MgCoMnO₄ in #74 / r2SCAN+U / max. atomic moment: 2.67 μB / μ0M: 0.00 T / E(lowest non-FM order) − E(FM): -34 meV per magnetic atom
Pt5P2 in C2/c / DFT (PBE) / shear elastic modulus: 34 GPa / tensile modulus: 95 GPa
Na2ZrBr6 in P-31m / r2SCAN+rVV10 / ρ: 3.87 g/cm³ / energy relative to competing phases: 29 meV/atom / atomization energy per atom: 3.56 eV atom⁻¹
antifluorite Li₂Se in #225, +0.8% [001] uniaxial strain / r2SCAN meta-GGA / hole conductivity effective mass (directional harmonic mean): 0.621 m0 / energy relative to the unstrained structure: 0.213 meV/atom / uniaxial stress σ (positive in tension): 0.508 GPa